Calculated properties

AlCoIrNi (space group Pmmm) was studied in HISS (remark: doubtful: it relaxed to a cell whose proportions differ from the given one's by over 8%), where its lowest optical phonon at the zone centre (negative if imaginary) equals 151.3 cm⁻¹. AlB4N3P2 (space group R3m) was studied in r2SCAN, where its lowest optical phonon at the zone centre (negative if imaginary) equals 162.0 cm⁻¹. Hf2WPd (space group P4/mmm) (+1.5% axial strain in the [110] direction) was studied in r2SCAN, where its lowest optical phonon at the zone centre (negative if imaginary) equals 87.68 cm⁻¹. PbSnSSe (space group R3m) (under 1.5 GPa pressure) was studied in r2SCAN, where its lowest optical phonon at the zone centre (negative if imaginary) equals 13.16 cm⁻¹.